We ran optB88-vdW on w-BN and found that its cell volume (Z = 2) is 23.85 Å³.

We ran r²SCAN on CdP2 (space group I4122) and found that its unit cell volume (12 atoms) is 269.1 Å³.

We ran r²SCAN+U on CdNi4Mn7F24 (space group #3) and found that its cell volume is 447.8 Å³ and its number of atoms in the cell is 36.

When Sc6Co3RuNi2 (space group #107) is calculated with SevenNet-l3i5 (machine-learned potential), the unit cell volume is 377.5 Å³, the number of formula units Z is 2 and the volume per atom is 15.73 Å³.

We ran PBE on wurtzite CuCl (space group P63mc) and found that its conventional cell volume (4 atoms) is 80.56 Å³ and its volume per atom is 20.14 Å³.

We ran r²SCAN on Cu3TiO4 (space group #12) and found that its cell volume is 189.4 Å³ and its number of formula units Z is 2.

When AgIn3P2Se2 (space group #115) is calculated with r²SCAN, the volume of the conventional unit cell is 215.0 Å³ and the number of atoms in the cell is 8.

When CeFe8Si4 (space group #139) is calculated with r²SCAN, the unit cell volume (Z = 2) is 337.2 Å³.

We ran revPBE+D3 on LaB4 (space group #127) and found that its unit cell volume (Z = 4) is 216.6 Å³.

When Tl2CaPbBr6 (space group P21/c) is calculated with r²SCAN+rVV10, the unit cell volume is 670.6 Å³ and the number of formula units Z is 2.

When Cr3Ir (space group #223) is calculated with r²SCAN+rVV10, the cell volume (Z = 2) is 103.5 Å³.

We ran SevenNet-l3i5 (machine-learned potential) on In3Y4BN8 (space group #156) and found that its volume of the unit cell (Z = 1) is 260.4 Å³.

We ran r²SCAN on TlGaTe2 (space group #140) and found that its conventional cell volume (Z = 4) is 504.3 Å³ and its volume per atom is 31.52 Å³.

When Ti2NbO5 (space group C2/m) is calculated with r²SCAN+U, the volume of the conventional unit cell is 376.0 Å³ and the number of formula units Z is 4.

When TiW2 (space group #227) is calculated with MACE-MPA-0 (machine-learned potential), the volume of the unit cell (24 atoms) is 418.8 Å³.

When ThHf2Te6 (space group R-3) is calculated with r²SCAN+rVV10, the cell volume (hexagonal axes, 27 atoms) is 915.3 Å³.

When HfSiO4 (space group #14) is calculated with PBEsol, the cell volume (12 atoms) is 119.0 Å³.

When Ba3Si4 (space group #71) is calculated with MACE-MPA-0 (machine-learned potential), the unit-cell volume (Z = 2) is 399.3 Å³ and the volume per atom is 28.52 Å³.

We ran PBEsol on KIO3 (space group #161) and found that its volume of the unit cell (hexagonal axes) is 515.0 Å³ and its number of atoms in the cell is 30.

When Mn2CoGa (space group #216) is calculated with r²SCAN (remark: doubtful: the run may have ended in a false, metastable or unconverged electronic or spin state), the unit cell volume (16 atoms) is 204.7 Å³.

We ran r²SCAN on Na5OsO4N (space group #63) and found that its unit cell volume (Z = 4) is 598.4 Å³.

We ran MACE-MPA-0 (machine-learned potential) on Ba3Bi2N7 (space group I4/mmm) and found that its conventional cell volume is 450.9 Å³ and its number of atoms in the cell is 24.

We ran r²SCAN on SrNi2In (space group #160) and found that its unit cell volume (hexagonal axes) is 261.4 Å³, its number of formula units Z is 3 and its volume per atom is 21.78 Å³.

We ran r²SCAN+rVV10 on ZrSnTe (space group #139) and found that its unit cell volume is 348.0 Å³, its number of formula units Z is 4 and its volume per atom is 29.00 Å³.